Calculations on LiCuO₂ (I4₁/amd, #141) with r2SCAN+U+rVV10, harmonic, at constant volume yield a harmonic heat capacity at 298 K by r2SCAN+U of 76.0 J/(mol K). Calculations on FeIrO₄ (I4₁md, #109) with r2SCAN+U, harmonic, at constant volume yield a harmonic heat capacity at 298 K by r2SCAN+U of 109.8 J/(mol K). Calculations on chromium dioxide (CrO2) (Pbcn, #60) with r2SCAN+U, harmonic, at constant volume yield a harmonic heat capacity at 298 K by r2SCAN+U of 54.0 J/(mol K). With r2SCAN+U, harmonic, at constant volume, we obtain for olivine LiScGeO₄ (element: Li) a harmonic heat capacity at 298 K by r2SCAN+U of 129.5 J/(mol K).